1. BaNi₃(CO₃)₄ (R32): r²SCAN+U shear modulus 39.5 GPa, Young's modulus 107 GPa, Poisson ratio 0.35, density 4.29 g/cm³, hydrostatic bulk modulus 109 GPa, universal anisotropy index 1.1
2. bilayer Bi2Se2S: r²SCAN+rVV10 (remark: this method failed a lab check: work of separation) work of separation 0.287 J/m²